Formula; Symmetry; System; Theory; Holes' deformation potential [eV]
Au2InAlTe4; No. 23; temperature: 600, bands: hse06, carriers: holes, doping: 19; strained cells' levels (r2SCAN, without spin-orbit coupling); 2.2
NaCu2VO4; No. 121; temperature: 600, bands: hse06, carriers: holes, doping: 19; strained cells' levels (r2SCAN, without spin-orbit coupling); 1.4